Q: What does HSE06 + spin-orbit coupling give for orthorhombic Ag3AsS4 (Pmn2_1, #31)?
A: The undoped carriers of each sign (900 K) is 3.4e+15 per cm³.

Task: estimate the HSE06 + spin-orbit coupling result for delafossite AgInO2 (R-3m).
Answer: undoped carriers of each sign (900 K) 7.3e+15 per cm³

Q: What does HSE06 + spin-orbit coupling give for monoclinic AgCa2LaSe4 (P2/m, #10)?
A: The undoped carriers of each sign (900 K) is 3.2e+15 per cm³.

Task: estimate the r2SCAN + spin-orbit coupling result for tetragonal AlCu2InTe4 (I-42m, #121) (remark: The undoped crystal's own electrons and holes change the coefficient by 10 μV/K or more up to 10¹⁸ per cm³ at 600 K and up to 10¹⁹ at 900 K, and the second set's often at heavier doping and lower temperature too. Those values, of which some even have their sign reversed, hang on the gap, and on giving electrons and holes the same relaxation time. r2SCAN usually makes a gap too narrow. HSE06 gives these bands a gap of 1.00 eV).
Answer: undoped carriers of each sign (300 K) 5e+14 per cm³, undoped carriers of each sign (600 K) 2.2e+17 per cm³ and undoped carriers of each sign (900 K) 2.4e+18 per cm³